Simulation summary

DFT-HSE06 gives magnesium platinum germanide (Mg3Pt3Ge) in #166 a unit-cell volume (hexagonal axes) of 360.1 Å³ and a number of formula units Z of 3.

DFT-r2SCAN gives barium cerium germanide (BaCeGe2) in #63 (remark: doubtful) a unit-cell volume of 474.1 Å³, a number of atoms in the cell of 16 and a volume per atom of 29.63 Å³.

r2SCAN+rVV10 predicts that lithium silver plutonium bromide (LiAgPuBr6) in #163 has a unit-cell volume of 512.8 Å³ and a number of atoms in the cell of 18.

r2SCAN+rVV10 predicts that C4H9N7 in #11 has a unit-cell volume of 347.2 Å³ and a number of formula units Z of 2.